Calculated properties

Formula, Symmetry, Functional, Change of the mean refractive index with pressure [10⁻³ per GPa], Largest stress-optic coefficient [per TPa], Largest acousto-optic figure of merit for longitudinal sound [10⁻¹⁵ s³/kg], Largest Brillouin figure n⁷p²/ρv [10⁻⁹ m² s/kg]
monoclinic CsGaTe2, C2/c, r2SCAN+rVV10, 113.40, 80.2, 552.49, 3006.4